First-principles data

[PBEsol+SOC] trigonal Ba2MnO3 in P-3m1, at 8 GPa: maximum atom-resolved spin moment = 4.409 μB, magnitude of the largest atomic orbital magnetic moment = 0.001 μB
[r2SCAN] orthorhombic NdSm2Tb5 in Pbam: Nd-5d N(EF) per eV per Nd atom = 1.18, Sm-5d N(EF) per eV per Sm atom = 1.15, Tb-5d N(EF) per eV per Tb atom = 1.18
[PBEsol+DMFT] tetragonal Cu9Mn2Sb in P4/mmm, at 1.5 GPa: largest long-lived d-shell local moment in the paramagnetic state = 3.583 μB, instantaneous d-shell moment (maximum over sites) = 3.700 μB
[r2SCAN] orthorhombic AlNTa3 in Cmcm: (ρλ)_max (worst transport axis) = 21.4 ×10⁻¹⁶ Ω m²
[r2SCAN] Ca3Cu2In9 in Immm: average volume of calcium atoms by Bader partitioning = 15.5 Å³, average volume of copper atoms by Bader partitioning = 18.9 Å³, average volume of indium atoms by Bader partitioning = 27.9 Å³
[r2SCAN+rVV10] tetragonal NbP(001)/tetragonal Fe2B(101) junction: closest atomic contact across the interface = 2.24 angstrom
[r2SCAN] orthorhombic InMgO3Rb in Cmcm: energy above the convex hull = 69 meV atom⁻¹, energy of cohesion = 4.31 eV atom⁻¹, calculated density = 5.13 g/cm³
[r2SCAN+U+rVV10] tetragonal BaFeI4 in I4122: average Bader charge of Ba = 1.53 e, average Bader charge of Fe = 1.05 e, average Bader charge of I = -0.64 e